Calculated properties

r2SCAN meta-GGA run on Sr4GeSeI2 (space group P2/m) finished: conventional cell volume = 293.9 Å³, number of atoms in the cell = 8, volume per atom = 36.74 Å³